We ran r2SCAN+rVV10 on Au(111)/N-ended Ta₂N(−12−11) (ε-Fe2N structure) and found that its Young contact angle θY is 10.6 degrees and its interfacial separation is 1.73 Å.